Compound & Method & Closest atomic contact across the interface [Å] & Interface dipole (ID) [eV] \\
\hline
Fm-3m ZrC(100) on Cmce BaB2Se6(001) & r2SCAN+rVV10 & 2.81 & -0.14 \\